{"formula": "monoclinic Ce2PrPm3N6", "sg": "C2/m", "xc": "hybrid DFT (HSE06)", "remark": "4f moments left out", "magnitude of the largest Ce magnetic moment within atomic spheres [μ_B]": 0.74}
{"formula": "rhombohedral K4NiF6", "sg": "R-3c", "xc": "hybrid DFT (HSE06)", "magnitude of the largest Ni magnetic moment within atomic spheres [μ_B]": 1.76}
{"formula": "triclinic CsZnVP6O18", "sg": "P1", "xc": "hybrid DFT (HSE06)", "magnitude of the largest V magnetic moment within atomic spheres [μ_B]": 1.57}
{"formula": "tetragonal Fr2(HF2)F2", "sg": "P4/mmm", "xc": "hybrid DFT (HSE06)", "magnitude of the largest F magnetic moment within atomic spheres [μ_B]": 0.48}
{"formula": "trigonal TlCuMnBr6", "sg": "P312", "xc": "hybrid DFT (HSE06)", "magnitude of the largest Mn magnetic moment within atomic spheres [μ_B]": 4.52, "magnitude of the largest Cu magnetic moment within atomic spheres [μ_B]": 0.11}
{"formula": "monoclinic CsCd(CO3)2", "sg": "C2/c", "xc": "hybrid DFT (HSE06)", "magnitude of the largest O magnetic moment within atomic spheres [μ_B]": 0.12}
{"formula": "trigonal Rb3CaCr2Br9", "sg": "P-3m1", "xc": "hybrid DFT (HSE06)", "magnitude of the largest Cr magnetic moment within atomic spheres [μ_B]": 3.61}
{"formula": "triclinic C14H20CuN4O12Zn", "sg": "P-1", "xc": "hybrid DFT (HSE06)", "magnitude of the largest Cu magnetic moment within atomic spheres [μ_B]": 0.70}